crystal  space group  system  theory  remark  result  expt.
MnN3U2  Immm  (011) surface, terminated by Mn over N and, on the other side, terminated by N over U  r2SCAN  -  average surface energy 1.84 J/m^2; average isotropic surface stress (positive = tensile) -0.4 N/m  -
GaIn3P3Sb  Cm  -  PBEsol  -  minimum optical phonon frequency ω_min at the Γ point (imaginary modes negative) 34.80 cm-1  -
NbPt5Ti4  P4/mmm  -  r2SCAN  -  D(EF) 0.60 per eV per atom  -
AlGa2In2P5  I-4m2  -  PBEsol  -  minimum optical phonon frequency ω_min at the Γ point (imaginary modes negative) 57.54 cm-1; average high-frequency dielectric constant 10.38; static refractive index n(0) averaged over directions 3.222  -
Mg2SnSiAs4  I-4  -  r2SCAN  -  minimum optical phonon frequency ω_min at the Γ point (imaginary modes negative) 75.74 cm-1; isotropic average of the lattice thermal conductivity tensor at 300 K 14.12 W/m·K; κph(300 K) perpendicular to the c axis 14.19 W/m·K; orientation-averaged phonon thermal conductivity at 300 K for isotopically pure material 14.43 W/m·K  -
monoclinic O2Zr  P21/c  Sr_Zr defect  r2SCAN  the host may rearrange around Sr_Zr(0)  (0/−2) transition level above the valence band 0.52 eV  -
RbNa2CrF8  P-1  -  r2SCAN+U  -  hull distance 47 meV per atom; density ρ 3.28 g/cm^3  -
MnCl2·2H2O  C2/m  -  r2SCAN+U+rVV10  -  hull distance 0.0 meV per atom; density ρ 2.36 g/cm^3  density = 2.272 g/cm³ (pycnometry)
YIrH3  Cmcm  -  r2SCAN  -  D(EF) 0.079 per eV per atom  -
bixbyite In2O3  Ia-3  Ga_In–V_In complex  PBE0  -  (0/−1) acceptor level above the valence band 2.59 eV; (−1/−3) transition level above the valence band 2.61 eV  -
Al8CoCu2  C2/m  -  r2SCAN  -  N_3d(EF) of Co in states/(eV·Co atom) 0.31; N_3d(EF) of Cu in states/(eV·Cu atom) 0.068; N_3p(EF) of Al in states/(eV·Al atom) 0.17  -
CuIn4Sr  Cmcm  -  r2SCAN  -  computed band gap 0.00 eV  -